Computed values

When tetragonal Au5Cd6O2Sr2 (I4/mmm) is calculated with r2SCAN+rVV10, the unit cell volume (Z = 2) is 554.4 Å³.

When tetragonal FeNbRu2 (P4/mmm) is calculated with rVV10, the unit cell volume (Z = 1) is 59.95 Å³.

When orthorhombic GaHf3N5 (Cmcm) is calculated with r2SCAN meta-GGA, the unit cell volume is 408.6 Å³ and the number of atoms in the cell is 36.

When monoclinic RhRu5 (Cm) is calculated with DFT (PBEsol), the unit cell volume (12 atoms) is 160.1 Å³.

When tetragonal BBa3N3 (P4/mmm) is calculated with r2SCAN meta-GGA, the unit cell volume (Z = 1) is 147.7 Å³.

We ran r2SCAN meta-GGA on cubic MnV3 (Fm-3m) and found that its unit cell volume is 197.5 Å³ and its number of formula units Z is 4.

When B31 nickel monosilicide is calculated with PET-OMat-S (machine-learned potential), the unit cell volume is 96.95 Å³, the number of formula units Z is 4 and the volume per atom is 12.12 Å³.

We ran OFR2 on rhombohedral LaP2Sc (R-3m) and found that its unit cell volume (hexagonal axes) is 270.4 Å³, its number of atoms in the cell is 12 and its volume per atom is 22.54 Å³.

When orthorhombic C2TiV2 (Immm) is calculated with DFT (PBEsol), the unit cell volume (10 atoms) is 108.5 Å³.

We ran r2SCAN+rVV10 on wurtzite beryllium monoxide and found that its unit cell volume (Z = 2) is 27.40 Å³.

We ran PBE0 on scandium orthoaluminate perovskite (Pnma) and found that its unit cell volume is 185.0 Å³ and its number of atoms in the cell is 20.

We ran HISS on tetragonal CoGeMg (P4/nmm) and found that its unit cell volume (Z = 2) is 90.15 Å³.

We ran rVV10 on triclinic C8H20Cu2I2N4S4 (P-1) and found that its unit cell volume is 487.2 Å³ and its number of formula units Z is 1.

When trigonal Li5NaSb2 (P3m1) is calculated with DFT (PBEsol), the unit cell volume is 167.8 Å³, the number of atoms in the cell is 8 and the volume per atom is 20.97 Å³.

We ran DFT (PBEsol) on orthorhombic AgSiY2 (Amm2) and found that its unit cell volume (8 atoms) is 183.5 Å³.

When triclinic Sn2Te5 (P1) is calculated with r2SCAN+rVV10, the unit cell volume is 234.9 Å³ and the number of atoms in the cell is 7.